PBEsol+DMFT run on BaCo₂Ge (#194) finished: Sommerfeld coefficient γ = 34.032 mJ/(mol K²)
r²SCAN run on YZn₁₃ (#226) finished: distance to the convex hull = 11 meV per atom, atomization energy per atom = 1.85 eV/atom, total density of states (TDOS) at EF = 0.25 per eV per atom, bare electronic specific heat coefficient γ = 8.3 mJ/(mol K²), density = 7.29 g/cm3
PBEsol+DMFT run on PdSe (#131) finished: Sommerfeld coefficient γ = 0.852 mJ/(mol K²)
r²SCAN run on Al₂As₂Ca (#166) finished: frequency of the lowest Γ-point optical mode (negative values denote imaginary frequencies) = 92.89 cm^-1, directionally averaged linear coefficient of thermal expansion (CTE) at 300 K = 9.102 ×10⁻⁶ K⁻¹, linear thermal expansivity normal to the c-axis at 300 K = 8.713 ×10⁻⁶ K⁻¹, linear thermal expansivity along c at 300 K = 9.882 ×10⁻⁶ K⁻¹, average Grüneisen parameter at 300 K = 1.082, constant-pressure heat capacity at 300 K = 114.65 J/(mol K)